| Formula | Symmetry | System | Functional | Result |
|---|---|---|---|---|
| langasite-type barium tantalum gallium silicate | - | - | r²SCAN | clamped-ion permittivity ε_∞ computed with the r2SCAN functional 3.31 |
| Li₂TeBr₆ | R3̄ | - | HSE06+BSE | exciton binding energy (lowest direct state) 0.748 eV; excitation energy of the lowest-lying bright excitonic state 2.668 eV; refractive index at 589 nm including excitonic effects 2.471 |
| CrOCl (chromium(III) oxide chloride) | Pmmn | - | r²SCAN+U+rVV10 | modulus of the oxygen nuclear quadrupole coupling e²Qq/h 1.32 MHz; highest pure quadrupole resonance frequency of oxygen 0.382 MHz; V_zz(Cl) -10.5 ×10²¹ V/m²; chlorine electric field gradient (EFG) asymmetry parameter 0.03; modulus of the chlorine nuclear quadrupole coupling e²Qq/h 20.8 MHz; highest pure quadrupole resonance frequency of chlorine 10.4 MHz |
| Ta₄Ir | I4/m | - | r²SCAN | reflectance at 450 nm 58 %; reflectance at 550 nm 61 %; reflectance at 633 nm 62 %; reflectance at 650 nm 62 % |
| La2CoIr4P3 | P-4m2 | - | r²SCAN | 11 component of the elastic stiffness tensor in Voigt notation 283 GPa; 12 component of the elastic stiffness tensor in Voigt notation 137 GPa; 13 component of the elastic stiffness tensor in Voigt notation 135 GPa; 33 component of the elastic stiffness tensor in Voigt notation 305 GPa; 44 component of the elastic stiffness tensor in Voigt notation 97.7 GPa; 66 component of the elastic stiffness tensor in Voigt notation 90.6 GPa |
| PdAgAu₂ (001) surface | P4/mmm | PdAg-terminated, with 2 Au beneath | r²SCAN | workfunction 4.7 eV |
| Hf4C3As | P63/mmc | - | r²SCAN | E_form -1.1 eV atom⁻¹ |
| Cs3Ca2MgCl9 | P-3m1 | - | r²SCAN+rVV10 | F_vib(50 K) 24 meV per atom; F_vib(100 K) 18 meV per atom; F_vib(200 K) -8 meV per atom; F_vib(298 K) -45 meV per atom; F_vib(600 K) -203 meV per atom; F_vib(1000 K) -471 meV per atom |